First-principles data

Formula & Symmetry & Theory & Ba phonon band center [cm⁻¹] & Ge phonon band center [cm⁻¹] & Si phonon band center [cm⁻¹] & O phonon band center [cm⁻¹] \\
\hline
ordered BaGe0.5Si1.5O5 & P21 & r²SCAN & 93 & 303 & 594 & 487 \\